{"compound": "ScSb3Te6", "space_group": "No. 11", "method": "r2SCAN+rVV10", "ΔE vs. competing phases [meV atom⁻¹]": 5}
{"compound": "Cu6CoF12", "space_group": "No. 2", "method": "r2SCAN+U", "J_s [T]": 0.053, "spin polarisation at the Fermi level [%]": -100}
{"compound": "In2GaAl3P6", "space_group": "No. 156", "method": "r2SCAN", "lowest optical phonon frequency at Γ (imaginary shown as negative) [cm-1]": 43.54, "direction-averaged lattice contribution to the thermal conductivity at 300 K [W/(m·K)]": 35.19, "phonon thermal conductivity perpendicular to the c-axis at 300 K [W/(m·K)]": 44.49, "isotropic average of the lattice thermal conductivity tensor at 300 K in the absence of isotopic disorder [W/(m·K)]": 35.56}
{"compound": "Ba2Zn2B6O13", "space_group": "No. 2", "system": "neutral Ba vacancy, under Ba-rich conditions, 2i site with fractional coordinates 0.08, 0.45, 0.34", "method": "r2SCAN", "total magnetic moment change ΔM [Bohr magnetons]": 0.0}